Calculated properties

Within r2SCAN+rVV10, a Nb4N5 (100) [I4/m]/GeO2 (100) [P4_2/mnm] junction (remark: this method failed a lab check: work of separation) is found to have a work of separation (WoS) of 1.77 J/m^2.
Within r2SCAN+rVV10, Fdd2 PdF4(110) on P63/mmc MoS2(0001), fit 2 is found to have a work of separation (WoS) of 0.471 J/m^2, a minimum atom–atom distance between film and substrate of 2.67 Å and an interface dipole of 3.23 eV.
Within r2SCAN+rVV10, a PbF2 (110) [Fm-3m]/KLuS2 (10-14) [R-3m] junction is found to have a work of separation (WoS) of 0.856 J/m^2, a minimum atom–atom distance between film and substrate of 2.09 Å and an interface dipole of -0.573 eV.
Within r2SCAN+rVV10, a GeTe (110) [Fm-3m]/Sr2SnS4 (100) [Ama2] junction is found to have a work of separation (WoS) of 0.469 J/m^2, a minimum atom–atom distance between film and substrate of 2.47 Å and an interface dipole of 1.36 eV.
Within r2SCAN+rVV10, a KMgF3 (100) [Pm-3m]/CuInSe2 (110) [I-42d] junction, coincidence cell 2 is found to have a work of separation (WoS) of 0.334 J/m^2, a minimum atom–atom distance between film and substrate of 2.20 Å and an interface dipole of -0.612 eV.
Within r2SCAN+rVV10, Mo(110) on Ti2N(110) (anti-rutile structure) is found to have an interfacial cleavage energy of 3.84 J/m^2, a Wad (capped at 2γ_metal) of 3.84 J/m^2, an angle of contact of 82.1 degrees and an interfacial separation of 1.73 Å.
Within r2SCAN+rVV10, R-3c CaCO3(10-14) on Cmc21 Si2N2O(110) is found to have a work of separation (WoS) of 1.61 J/m^2, a minimum atom–atom distance between film and substrate of 1.73 Å and an interface dipole of -1.66 eV.
a KF (100) [Fm-3m]/LaAlO3 (100) [Pm-3m] junction was studied in r2SCAN+rVV10, where its work of separation (WoS) equals 1.81 J/m^2, its minimum atom–atom distance between film and substrate equals 1.90 Å and its interface dipole equals -3.10 eV.
Immm CsS(011) on Pnnm RuP2(001), fit 2 was studied in r2SCAN+rVV10, where its work of separation (WoS) equals 0.962 J/m^2, its minimum atom–atom distance between film and substrate equals 2.32 Å and its interface dipole equals -3.09 eV.
a ZrTe2 (0001) [P-3m1]/NbPd3 (101) [I4/mmm] junction was studied in r2SCAN+rVV10, where its work of separation (WoS) equals 1.97 J/m^2, its minimum atom–atom distance between film and substrate equals 2.67 Å and its work function difference (film minus the substrate) equals 1.41 eV.
Within r2SCAN+rVV10, Pn-3m Cu2O(110) on Pm-3m BaSnO3(100), fit 2 is found to have a work of separation (WoS) of 1.81 J/m^2, a minimum atom–atom distance between film and substrate of 1.90 Å and an interface dipole of -0.224 eV.
a ScF3 (100) [Pm-3m]/Si (110) [Fd-3m] junction was studied in r2SCAN+rVV10, where its work of separation (WoS) equals 1.02 J/m^2, its minimum atom–atom distance between film and substrate equals 1.74 Å and its interface dipole equals 0.282 eV.
Within r2SCAN+rVV10, a Sr (10-10) [P6_3/mmc]/Ti5Si3 (0001) [P6_3/mcm] junction, coincidence cell 2 is found to have a work of separation (WoS) of 1.93 J/m^2, a minimum atom–atom distance between film and substrate of 3.19 Å and a work function difference (film minus the substrate) of -1.77 eV.
a Hf (10-10) [P6_3/mmc]/LaPb3 (100) [Pm-3m] junction was studied in r2SCAN+rVV10, where its work of separation (WoS) equals 2.42 J/m^2, its minimum atom–atom distance between film and substrate equals 2.85 Å and its work function difference (film minus the substrate) equals -0.176 eV.
a ZrB12 (100) [Fm-3m]/LaSn3 (100) [Pm-3m] junction was studied in r2SCAN+rVV10, where its work of separation (WoS) equals 2.08 J/m^2, its minimum atom–atom distance between film and substrate equals 2.34 Å and its work function difference (film minus the substrate) equals 1.66 eV.
a Bi2Se3O10 (110) [C2/c]/BaO2 (001) [I4/mmm] junction was studied in r2SCAN+rVV10, where its work of separation (WoS) equals 0.39 J/m^2, its minimum atom–atom distance between film and substrate equals 2.21 Å and its interface dipole equals 1.02 eV.